According to DFT (LDA), wurtz-kesterite copper zinc silicon sulfide has a cell volume (16 atoms) of 273.9 Å³.
At the DFT-r2SCAN level, tetragonal Al2ZnTi3 (P4/mmm, tetragonal) shows a unit-cell volume (6 atoms) of 94.48 Å³.
At the PET-OMat-S (machine-learned potential) level, Cu (Fm-3m) shows a volume of the conventional unit cell of 47.13 Å³ and a number of atoms in the cell of 4.
According to r2SCAN+D3(BJ)-ATM, CsAuCl6 (R-3) has a cell volume V (hexagonal axes, 24 atoms) of 677.7 Å³.